Calculated properties

At the r2SCAN and r2SCAN+rVV10 level, P2TeSe6 [R3, no. 146] (remark: signs depend on the cell's orientation) shows a r33 of -6.09 pm/V, a r22 of 3.25 pm/V, a r41 of 1.96 pm/V, a r51 of -0.89 pm/V, a r13 of -0.45 pm/V and a r11 of -0.23 pm/V.
According to r2SCAN and r2SCAN+rVV10, GeP2Se6 [R3, no. 146] (remark: signs depend on the cell's orientation) has a r33 of 4.08 pm/V, a r11 of -0.55 pm/V, a r22 of -0.53 pm/V, a r13 of -0.04 pm/V, a r51 of -0.02 pm/V and a r41 of -0.01 pm/V.
According to r2SCAN and r2SCAN+rVV10, MoO3 [Pc, no. 7] (remark: signs depend on the cell's orientation) has a r42 of 31.2 pm/V, a r62 of -30.0 pm/V, a r33 of 22.4 pm/V, a r53 of -19.1 pm/V, a r23 of 18.1 pm/V and a r13 of 9.29 pm/V.
At the r2SCAN level, AgCuCdSiS4 [I-4] (remark: signs depend on the cell's orientation) shows a r41 of -1.55 pm/V, a r63 of -1.36 pm/V, a r13 of -0.72 pm/V and a r51 of -0.50 pm/V.
At the r2SCAN level, NaSb3F10 [P6_3, no. 173] (remark: signs depend on the cell's orientation) shows a r33 of -3.70 pm/V, a r51 of -2.14 pm/V, a r41 of 1.14 pm/V and a r13 of 0.26 pm/V.
According to r2SCAN, ZnMgSeS [R3m, no. 160] (remark: signs depend on the cell's orientation) has a r22 of -1.34 pm/V, a r33 of 1.06 pm/V, a r13 of -0.72 pm/V and a r51 of -0.44 pm/V.
According to r2SCAN and r2SCAN+rVV10, GaInZnTeSe3 [P1, no. 1] (remark: signs depend on the cell's orientation) has a r61 of -0.20 pm/V, a r42 of 0.15 pm/V, a r21 of -0.14 pm/V, a r11 of 0.10 pm/V, a r51 of 0.06 pm/V and a r62 of 0.02 pm/V.
According to r2SCAN, B8O [Cm, no. 8] (remark: signs depend on the cell's orientation) has a r33 of 0.73 pm/V, a r23 of -0.58 pm/V, a r42 of -0.56 pm/V, a r62 of 0.31 pm/V, a r31 of -0.27 pm/V and a r53 of -0.23 pm/V.
According to r2SCAN, Be3ZnO4 [I-42m, no. 121] (remark: signs depend on the cell's orientation) has a r41 of -0.89 pm/V and a r63 of -0.85 pm/V.
At the r2SCAN and r2SCAN+rVV10 level, ZnCd2Te2Se [Cmc2_1, no. 36] (remark: signs depend on the cell's orientation) shows a r33 of 4.34 pm/V, a r13 of -2.18 pm/V, a r23 of -2.15 pm/V, a r42 of -1.98 pm/V and a r51 of -1.94 pm/V.
According to r2SCAN, ZnCaSrAsP [Cmc2_1, no. 36] (remark: signs depend on the cell's orientation) has a r23 of -0.86 pm/V, a r13 of -0.52 pm/V, a r33 of 0.40 pm/V, a r42 of -0.17 pm/V and a r51 of -0.01 pm/V.